* CsHf2Zr4As4Te4 (P2/m, #10): DFT (r2SCAN) net magnetic moment 0.00 μB per formula unit
* Cr3Tc2C4 (R3m): DFT (r2SCAN) total spin moment per formula unit 0.00 μB
* LiTlPaTe3 (P21/m, #11): r2SCAN+rVV10 total magnetic moment 0.00 μB/formula unit
* Mn3Cu3ZnAl5 (P4mm, #99): DFT (PBEsol) (remark: another spin order may be lower) total magnetic moment per formula unit 6.37 μB
* Laves phase Mg2Ir3Si: DFT (r2SCAN) net moment 0.00 μB/formula unit
* HfVGa (I4/mmm, #139): r2SCAN+rVV10 net magnetic moment 0.00 μB/formula unit
* Zn16ReP7N24 (Pm): r2SCANh net magnetic moment 0.00 μB/formula unit
* B2 HfCo: DFT (PBEsol) (remark: not the ground state; doubtful) total spin moment 0.82 μB/formula unit
* NpTe (Pm-3m): r2SCAN+rVV10 net magnetic moment 4.93 μB per formula unit
* RaMoF5 (P212121, #19): r2SCAN+U net magnetic moment 0.00 μB/formula unit
* Fe6Co5Ni (Immm, #71): DFT (PBEsol) (remark: another spin order may be lower) total spin moment per formula unit 25.53 μB
* SmHfF7 (P21/c, #14): DFT (r2SCAN) (remark: 4f moments left out) magnetic moment 0.00 μB/formula unit
* TlBi2 (P6/mmm, #191): optB86b-vdW net moment per formula unit 0.00 μB
* CsK2Lu3O6 (P-3m1, #164): hybrid DFT (HSE06) magnetic moment 0.00 μB per formula unit
* MnPd7 (Fm-3m, #225): DFT (r2SCAN) magnetic moment per formula unit 6.43 μB
* LiAlC (R-3m, #166): DFT (r2SCAN) magnetic moment 0.00 μB/formula unit